DFT results

Sn vacancy in SnS2 [Fd-3m] was studied in r2SCAN with HSE06 band edges, where its transition level above valence band (0/-2) equals 2.05 eV, its transition level below conduction band (0/-2) equals 0.02 eV, its transition level above valence band (-2/-4) equals 2.07 eV and its transition level below conduction band (-2/-4) equals 0.01 eV.